When orthorhombic CdSb (Pbca) is calculated with r²SCAN+rVV10, the cell volume is 461.3 Å³, the number of atoms in the cell is 16 and the volume per atom is 28.83 Å³. When monoclinic BiS₃Sc (P2₁/m) is calculated with DFT-PBEsol, the volume of the unit cell is 248.2 Å³ and the number of formula units Z is 2. We ran r²SCAN+rVV10 on tetragonal Fe₃MnNi₁₂ (P4/mmm) and found that its unit cell volume (Z = 1) is 173.1 Å³. We ran DFT-PBEsol on Ca2Pd6P (Fm-3m) and found that its unit cell volume is 609.1 Å³ and its number of formula units Z is 4. We ran WC on zircon-type ScVO4 (I41/amd) and found that its unit cell volume (Z = 4) is 279.2 Å³. We ran DFT-PBEsol on monoclinic CGe₃Si₃Sn (Cm) and found that its unit cell volume (16 atoms) is 310.3 Å³. When monoclinic HfS₆TaZr (Cm) is calculated with HSE06+D3(BJ), the conventional cell volume (Z = 2) is 360.3 Å³. We ran DFT-PBEsol on Nb5Re (P4/mmm) and found that its cell volume V is 101.5 Å³ and its number of atoms in the cell is 6.